When the H interstitial (H$_{\mathrm{i}}$) in cinnabar-type HgSe (space group P3$_{1}$21, No. 152) is calculated with r²SCAN+rVV10, against HSE06's band edges, the defect's donor level, below the conduction-band bottom is 0.11 eV, the defect's acceptor level, above the valence-band top is 1.31 eV, the defect's deepest level, from the nearer band edge is 0.11 eV and the formation energy of interstitial H⁺ at the valence-band top is 0.49 eV.
When Bi on Se's site in WMo3Se8 (space group P-6m2) is calculated with r²SCAN+rVV10, against HSE06's band edges, the defect's donor level, below the conduction-band bottom is 1.25 eV, the defect's acceptor level, above the valence-band top is 0.31 eV and the defect's deepest level, from the nearer band edge is 0.31 eV.
We ran a hydrogen-like model (on r²SCAN+rVV10's band mass) on the Na interstitial (Na$_{\mathrm{i}}$) in ordered AgIn$_{0.5}$Ga$_{0.5}$TeSe (space group C2, No. 5) (remark: a hydrogen-like estimate) and found that its defect's donor level, below the conduction-band bottom is 0.01 eV and its defect's deepest level, from the nearer band edge is 0.01 eV.
When interstitial H in Ca4SnS5 (space group C2/m) is calculated with r²SCAN, against HSE06's band edges, the defect's donor level, below the conduction-band bottom is 1.44 eV, the defect's acceptor level, above the valence-band top is 1.23 eV, the defect's deepest level, from the nearer band edge is 1.23 eV and the formation energy of interstitial H⁺ at the valence-band top is 0.75 eV.